First-principles data

crystal, symmetry, system, method, remark, result
CoZr, "Pnma, no. 62", -, r2SCAN meta-GGA, -, nearest-neighbour bond length d(Zr–Co) 2.54 Å
Al₃Hf₂C₄, "P6₃/mmc, no. 194", -, r2SCAN meta-GGA, -, volume per atom 11.7 A^3/atom
SnVLa, "P4/nmm, no. 129", -, r2SCAN meta-GGA, "metallic, and in good metals electrons carry most of the heat", "B/G ratio 1.93; longitudinal sound velocity 4.04 km s⁻¹; transverse speed of sound 2.24 km s⁻¹; Debye-averaged speed of sound 2.49 km s⁻¹; θ_D 246 K; κ_L,min 0.52 W m-1 K-1"
KHBr₂, "P6₃/mmc, no. 194", -, DFT (PBEsol), -, harmonic average of the effective mass of holes over crystal directions 1.482 m_e; G_H 1.79 GPa; E_Hill 5.07 GPa; elastic stiffness constant C11 11.55 GPa; elastic stiffness constant C12 7.68 GPa; elastic stiffness constant C13 9.14 GPa
PdSe2, Pa-3, "Zn substituting for Pd, 1 in 8", r2SCAN meta-GGA, -, unit-cell parameter a 6.251 Å; mean distance between the dopant and its 6 nearest neighbours 2.674 Å; atomic volume change ΔΩ/Ω_0 0.694 %
Zn₂PN₃, "Cmc2₁, no. 36", valence-band holes, r2SCAN+SOC, -, largest ratio of power factor to scattering time at 300 K with a thermopower of at least 100 μV/K in magnitude 21 ×10¹⁰ W/(m K² s)
Ti₄SiC₂Sb, "P-6m2, no. 187", -, r2SCAN meta-GGA, -, interband ε_2 averaged over 800–2500 nm 31
TaZn₂N₃, "Cmc2₁, no. 36", -, r2SCAN meta-GGA, signs depend on the cell's orientation, Pockels coefficient r33 -3.39 pm/V; Pockels coefficient r42 1.53 pm/V; Pockels coefficient r51 1.37 pm/V; Pockels coefficient r23 1.19 pm/V; Pockels coefficient r13 0.92 pm/V
SnKSb, "R3m, no. 160", -, DFT (PBEsol), -, Debye temperature from elastic constants 183.8 K
Bi₂MgBa₂, "Ibam, no. 72", valence-band holes, HSE06+SOC, -, peak τ-scaled power factor σS²/τ at 300 K 5.2 ×10¹⁰ W/(m K² s); peak τ-scaled power factor σS²/τ at 600 K 16 ×10¹⁰ W/(m K² s); peak τ-scaled power factor σS²/τ at 900 K 26 ×10¹⁰ W/(m K² s)
Rh₄NiNb₄, "I4/mmm, no. 139", -, r2SCAN meta-GGA, -, average QTAIM charge of Nb 0.93 e; average QTAIM charge of Ni -0.24 e; average QTAIM charge of Rh -0.87 e
Al₃Cu₂PtZr₃, "P-62m, no. 189", -, r2SCAN meta-GGA, -, modulus of elasticity in shear 80.9 GPa; Young's modulus 204 GPa; Poisson ratio 0.26; density ρ 7.37 g/cm3; inverse volume compressibility 142 GPa; universal elastic anisotropy index 0.32
Sr2GeO4, Fddd, at 300 K, r2SCAN meta-GGA, -, 50% thermal conductivity accumulation frequency at 100 nm grain size 66 1/cm; 90% thermal conductivity accumulation frequency at 100 nm grain size 148 1/cm
Ga3Al2P3S3, Pmm2, -, r2SCAN meta-GGA, -, energy above the convex hull 37 meV/atom; E_coh 3.97 eV atom⁻¹; density ρ 3.22 g/cm3
Cu₃Gd₂CsS₅, "Cmcm, no. 63", -, r2SCAN meta-GGA, -, energy above the convex hull 6 meV/atom; E_coh 4.62 eV atom⁻¹; density ρ 5.56 g/cm3
C14 V₂Zr (10-10), -, terminated by Zr₂V over 2 V, r2SCAN meta-GGA, -, work function Φ 3.73 eV